With r2SCAN, harmonic, at constant volume, we obtain for MnFeNi₂B₄ in No. 44 a harmonic heat capacity at 298 K by r2SCAN of 144.0 J/(mol K).
With r²SCAN, we obtain for NaErSe₂ in No. 166 a vibrational entropy (50 K) of 18.8 J/(mol K), a vibrational entropy (100 K) of 58.4 J/(mol K), a vibrational entropy (200 K) of 116.8 J/(mol K), a vibrational entropy (298 K) of 154.8 J/(mol K), a vibrational entropy (600 K) of 223.2 J/(mol K) and a vibrational entropy (1000 K) of 274.0 J/(mol K).